Computed values

At the r2SCAN+rVV10 level, rhombohedral NaTlO2 (10-14) covered by fcc Au (100) (remark: this method failed a lab check: work of separation) shows a separation work of 0.956 J m-2.
At the r2SCAN+rVV10 level, the orthorhombic Rh2CuZn3 (131) surface [Cmmm] shows a surface formation energy of 2.02 J m-2.
According to r2SCAN+rVV10, monoclinic Rb3BiNp2Te6 [C2/m] has an average Bader charge of Rb of 0.78 e, an average Bader charge of Bi of 0.92 e, an average Bader charge of Np of 1.69 e and an average Bader charge of Te of -1.10 e.
At the DFT (PBEsol) level, tetragonal BeCd4S5 [I-4] (at 0.5 GPa) (remark: without LO-TO splitting) shows a highest Γ-point phonon frequency of 506 1/cm.